Formula; Symmetry; System; Method; Remark; Result
a-(SiO2)0.63(Y2O3)0.253(Al2O3)0.075(La2O3)0.041; -; -; a learned potential; -; "ρ 3.782 g/cm3; atomic density (N) 73.344 atoms/nm³; mean coordination of the cations 5.220"
Cs2TiTe3; #63; -; r2SCAN+rVV10; -; "density of states effective mass for electrons 3.0 mₑ; NC (300 K) 1.3e+20 cm^-3; energy offset of the second conduction band from the first 0.49 eV; hole mass 0.48 mₑ; valence-band density-of-states effective mass 1.8 mₑ; Nv at room temperature 6.2e+19 cm^-3"
Ni7Cu3; #12; -; HSEsol; -; calculated E_gap 0.0 eV
Nb2SiTe4; P-1; -; r2SCAN+rVV10; -; "modulus of rigidity 27.8 GPa; Young's modulus E 68.0 GPa; Poisson ratio 0.22; mass density 6.65 g/cm3; bulk modulus (K) 30.4 GPa; universal elastic anisotropy index 5.4"
ZnIn2O4; #74; -; r2SCAN; -; "modulus of rigidity 50.2 GPa; Young's modulus E 137 GPa"
Pd4AuIn3; P4/mmm; -; r2SCAN; -; "average Bader volume of Pd 17.5 Å³; average Bader volume of Au 19.3 Å³; average Bader volume of In 15.7 Å³"
Sr2IrNbO6; #12; (100) face; r2SCAN; -; surface energy γ 1.4 J m-2
Sb3O4F; #14; temp. 300 K; r2SCAN; -; "median mean free path of heat carriers 20 nm; median vg of heat-carrying phonons 1.5 km s⁻¹; median τ of heat-carrying phonons 12 ps"
Ca3Pd4Sn4; #217; -; r2SCAN; -; "magnitude of the Pd quadrupole coupling constant 29.1 MHz; highest-frequency Pd NQR line 8.73 MHz; main component Vzz of the EFG tensor at Sn -17.8 ×10²¹ V/m²; EFG asymmetry (Sn) 0.00"
Ag3GaAl6; #164; -; r2SCAN; -; ρλ along the worst axis 13.3 ×10⁻¹⁶ Ω m²
CuHg2ScTe4; #8; -; MACE-MPA-0 (machine-learned potential); -; frequency of the lowest Γ-point optical mode (negative values denote imaginary frequencies) 21.40 1/cm
LaMgSi2; #63; -; r2SCAN; -; cell volume per atom 22 Å3/atom
CaHfO3; #99; -; r2SCAN shifted to the HSE06 gap; -; "photon energy hν at the 1 per micron onset of direct absorption 5.81 eV; calculated absorption onset energy minus bandgap 0.64 eV; photon energy hν at the 10 per micron onset of direct absorption 6.36 eV; absorption coefficient at 589 nm from direct transitions 0.00 per μm; ideal PCE at 0.5 μm absorber thickness (direct transitions only) 0.0 %"
Ni2Si0.875Ge0.125O4; #227; chemically disordered alloy; r2SCAN+U; -; "mean absolute spin magnetic moment within Ni atomic spheres 1.70 μB; mean absolute spin magnetic moment within O atomic spheres 0.07 μB"
MgInAlSe4; I-4; -; r2SCAN+rVV10 and r2SCAN; signs depend on the cell's orientation; "piezoelectric constant e14 0.22 C/m²; piezoelectric constant e15 0.01 C/m²; piezoelectric constant e31 0.02 C/m²; piezoelectric constant e36 0.23 C/m²"
Sc2Si3; #43; (120) face; r2SCAN; -; surface energy γ 1.1 J m-2